Rh2Ge (space group Fm-3m) by r2SCAN meta-GGA -> reflectance (450 nm) 43 %, reflectance (550 nm) 46 %, reflectance (633 nm) 62 %, reflectance (650 nm) 63 %
VWMo6 (space group No. 65) by r2SCAN meta-GGA -> reflectance (450 nm) 58 %, reflectance (550 nm) 57 %, reflectance (633 nm) 60 %, reflectance (650 nm) 61 %
MoNiPt2 (space group No. 59) by r2SCAN meta-GGA -> reflectance (450 nm) 66 %, reflectance (550 nm) 67 %, reflectance (633 nm) 65 %, reflectance (650 nm) 64 %
Sc5SiSe5 (space group C2/m) by r2SCAN meta-GGA -> reflectance (450 nm) 33 %, reflectance (550 nm) 32 %, reflectance (633 nm) 31 %, reflectance (650 nm) 31 %
Ti8In4CN3 (space group No. 164) by r2SCAN meta-GGA -> reflectance (450 nm) 49 %, reflectance (550 nm) 54 %, reflectance (633 nm) 54 %, reflectance (650 nm) 54 %
Sr2Pt4In3Sb (space group P-4m2) by r2SCAN meta-GGA -> reflectance (450 nm) 54 %, reflectance (550 nm) 65 %, reflectance (633 nm) 69 %, reflectance (650 nm) 70 %
Y2MgCu2 (space group No. 15) by r2SCAN meta-GGA -> reflectance (450 nm) 47 %, reflectance (550 nm) 66 %, reflectance (633 nm) 71 %, reflectance (650 nm) 71 %
TiV2Co (space group Immm) by r2SCAN meta-GGA -> reflectance (450 nm) 55 %, reflectance (550 nm) 58 %, reflectance (633 nm) 60 %, reflectance (650 nm) 60 %
Zr2VAgN (space group No. 123) by r2SCAN meta-GGA -> reflectance (450 nm) 52 %, reflectance (550 nm) 55 %, reflectance (633 nm) 51 %, reflectance (650 nm) 51 %
Ba2Pd2Ge (space group No. 43) by r2SCAN meta-GGA -> reflectance (450 nm) 42 %, reflectance (550 nm) 47 %, reflectance (633 nm) 57 %, reflectance (650 nm) 57 %
KNa6Au4 (space group No. 187) by r2SCAN meta-GGA -> reflectance (450 nm) 41 %, reflectance (550 nm) 38 %, reflectance (633 nm) 42 %, reflectance (650 nm) 50 %
Y3Rh3In2Sn (space group No. 38) by r2SCAN meta-GGA -> reflectance (450 nm) 52 %, reflectance (550 nm) 48 %, reflectance (633 nm) 43 %, reflectance (650 nm) 44 %
SrGaGe (space group No. 194) by r2SCAN meta-GGA -> reflectance (450 nm) 42 %, reflectance (550 nm) 41 %, reflectance (633 nm) 43 %, reflectance (650 nm) 43 %
TiPd6Te (space group No. 123) by r2SCAN meta-GGA -> reflectance (450 nm) 58 %, reflectance (550 nm) 60 %, reflectance (633 nm) 60 %, reflectance (650 nm) 60 %
HfIrPdZn (space group F-43m) by r2SCAN meta-GGA -> reflectance (450 nm) 38 %, reflectance (550 nm) 43 %, reflectance (633 nm) 50 %, reflectance (650 nm) 53 %
Pd9Ge2Bi (space group P4/mmm) by r2SCAN meta-GGA -> reflectance (450 nm) 66 %, reflectance (550 nm) 67 %, reflectance (633 nm) 67 %, reflectance (650 nm) 68 %
CoRhIr2 (space group I4/mmm) by r2SCAN meta-GGA -> reflectance (450 nm) 76 %, reflectance (550 nm) 75 %, reflectance (633 nm) 75 %, reflectance (650 nm) 75 %
Y2Cu3AuAl4 (space group No. 115) by r2SCAN meta-GGA -> reflectance (450 nm) 43 %, reflectance (550 nm) 43 %, reflectance (633 nm) 65 %, reflectance (650 nm) 68 %
Y5AuZn2 (space group No. 140) by r2SCAN meta-GGA -> reflectance (450 nm) 50 %, reflectance (550 nm) 58 %, reflectance (633 nm) 63 %, reflectance (650 nm) 66 %
Ti3Si (space group No. 139) by r2SCAN meta-GGA -> reflectance (450 nm) 55 %, reflectance (550 nm) 54 %, reflectance (633 nm) 53 %, reflectance (650 nm) 54 %
Er2Pd2Pb (space group No. 127) by r2SCAN meta-GGA -> reflectance (450 nm) 52 %, reflectance (550 nm) 51 %, reflectance (633 nm) 53 %, reflectance (650 nm) 53 %
HfZrAl (space group No. 194) by r2SCAN meta-GGA -> reflectance (450 nm) 51 %, reflectance (550 nm) 51 %, reflectance (633 nm) 48 %, reflectance (650 nm) 48 %
Ni3InAs (space group No. 57) by r2SCAN meta-GGA -> reflectance (450 nm) 43 %, reflectance (550 nm) 48 %, reflectance (633 nm) 54 %, reflectance (650 nm) 55 %
MgPdAgAl (space group No. 216) by r2SCAN meta-GGA -> reflectance (450 nm) 40 %, reflectance (550 nm) 46 %, reflectance (633 nm) 86 %, reflectance (650 nm) 89 %